Calculated properties

r2SCAN+rVV10 shifted to the HSE06 gap predicts that C5H7ClN2O3S in P2_1/c has a RI at 589 nm (along b) of 1.62, a n (λ = 589 nm, E at 32° to c) of 1.72 and a refractive index for 589 nm light polarised at an angle of 40° to the a-axis of 1.86.
r2SCAN+rVV10 shifted to the HSE06 gap gives C10H4N4S4 in P21/c a refractive index for 589 nm light polarised at an angle of 34° to the a-axis of 2.23, a n (λ = 589 nm, E at 46° to c) of 2.71 and a RI at 589 nm (along b) of 3.31.
r2SCAN+rVV10 shifted to the HSE06 gap gives selenium monosulfide in C2 a refractive index for 589 nm light polarised at an angle of 14° to the a-axis of 2.53, a RI at 589 nm (along b) of 2.76 and a n (λ = 589 nm, E at 14° to c) of 3.39.
r2SCAN shifted to the HSE06 gap + SOC gives zinc indium telluride in I-42m a real part of the refractive index at 589 nm with the electric field perpendicular to c of 3.37 and a RI at 589 nm (along c) of 3.55.
r2SCAN shifted to the HSE06 gap predicts that PtSnO4 in Cmmm has a refractive index na at 589 nm of 2.39, a RI at 589 nm (along b) of 2.29 and a RI at 589 nm (along c) of 2.58.
r2SCAN shifted to the HSE06 gap gives AgZn2F6 in C2/m a RI at 589 nm (along b) of 1.86, a n (λ = 589 nm, E at 36° to c) of 1.96 and a refractive index for 589 nm light polarised at an angle of 40° to the a-axis of 2.02.
r2SCAN shifted to the HSE06 gap gives double perovskite Sr2ZnMoO6 in I4/m a real part of the refractive index at 589 nm with the electric field perpendicular to c of 2.31 and a RI at 589 nm (along c) of 2.30.
r2SCAN+U+rVV10 shifted to the HSE06 gap predicts that KTl2TiCl6 in P-1 has a n (λ = 589 nm, E at 31° to c) of 1.91, a refractive index for 589 nm light polarised at an angle of 36° to the a-axis of 1.92 and a principal refractive index at 589 nm (34° from b) of 1.94.
r2SCAN shifted to the HSE06 gap gives SrMg2FeH8 in P-3m1 a real part of the refractive index at 589 nm with the electric field perpendicular to c of 1.99 and a RI at 589 nm (along c) of 1.97.
r2SCAN shifted to the HSE06 gap predicts that KSr2RuO5 in Immm has a refractive index na at 589 nm of 2.51, a RI at 589 nm (along b) of 2.21 and a RI at 589 nm (along c) of 2.29.
r2SCAN+rVV10 shifted to the HSE06 gap gives Fr2PbBr2Cl2 in I4/mmm a real part of the refractive index at 589 nm with the electric field perpendicular to c of 1.92 and a RI at 589 nm (along c) of 1.93.
r2SCAN shifted to the HSE06 gap predicts that InGa3O6 in Cm has a n (λ = 589 nm, E at 20° to c) of 1.90, a RI at 589 nm (along b) of 1.93 and a refractive index for 589 nm light polarised at an angle of 39° to the a-axis of 1.95.
r2SCAN shifted to the HSE06 gap gives Ho2CF2 in P-3m1 a real part of the refractive index at 589 nm with the electric field perpendicular to c of 3.35 and a RI at 589 nm (along c) of 2.50.
r2SCAN shifted to the HSE06 gap gives Bi4ZnO9 in P2/c a refractive index for 589 nm light polarised at an angle of 8° to the a-axis of 2.53, a RI at 589 nm (along b) of 2.65 and a principal refractive index at 589 nm (axis nearly normal to the ab plane) of 2.70.
r2SCAN shifted to the HSE06 gap + SOC gives IrSe2F in P3m1 a real part of the refractive index at 589 nm with the electric field perpendicular to c of 4.00 and a RI at 589 nm (along c) of 2.90.
r2SCAN+rVV10 shifted to the HSE06 gap predicts that Rb2Cd2BiAs in P4mm has a real part of the refractive index at 589 nm with the electric field perpendicular to c of 3.98 and a RI at 589 nm (along c) of 3.51.
r2SCAN+rVV10 shifted to the HSE06 gap gives HfTeSe4 in C2/m a n (λ = 589 nm, E at 9° to c) of 4.83, a refractive index at 589 nm nearly parallel to a* of 4.16 and a RI at 589 nm (along b) of 5.95.
r2SCAN shifted to the HSE06 gap gives Fr2OsO2F4 in C2/m a n (λ = 589 nm, E at 37° to c) of 1.63, a RI at 589 nm (along b) of 1.65 and a refractive index for 589 nm light polarised at an angle of 37° to the a-axis of 2.08.
r2SCAN+rVV10 shifted to the HSE06 gap predicts that C10H13O11Pr in P-1 has a principal refractive index at 589 nm (48° from b) of 1.57, a refractive index for 589 nm light polarised at an angle of 29° to the a-axis of 1.81 and a n (λ = 589 nm, E at 35° to c) of 1.86.
r2SCAN+U shifted to the HSE06 gap predicts that Pb2MnUO6 in C2/m has a n (λ = 589 nm, E at 14° to c) of 2.45, a RI at 589 nm (along b) of 2.47 and a refractive index for 589 nm light polarised at an angle of 50° to the a-axis of 2.51.
r2SCAN shifted to the HSE06 gap predicts that In2O3 in C2/m has a refractive index for 589 nm light polarised at an angle of 30° to the a-axis of 2.08, a RI at 589 nm (along b) of 2.09 and a n (λ = 589 nm, E at 14° to c) of 2.09. In experiments on In2O3 (Ia-3), the refractive index is 2.1.
r2SCAN shifted to the HSE06 gap predicts that Sc2O2S in P-3m1 has a real part of the refractive index at 589 nm with the electric field perpendicular to c of 2.45 and a RI at 589 nm (along c) of 2.47.
r2SCAN shifted to the HSE06 gap gives RaSrPdF6 in Aea2 a refractive index na at 589 nm of 1.56, a RI at 589 nm (along b) of 1.56 and a RI at 589 nm (along c) of 1.59.
r2SCAN+rVV10 shifted to the HSE06 gap gives C9H8O in P21/c a RI at 589 nm (along b) of 1.60, a refractive index for 589 nm light polarised at an angle of 30° to the a-axis of 1.84 and a n (λ = 589 nm, E at 33° to c) of 2.50.